hexagonal TiNi3Si2 in P-6m2 by PBEsol+DMFT -> electronic specific-heat coefficient γ 19.194 mJ/(mol K²)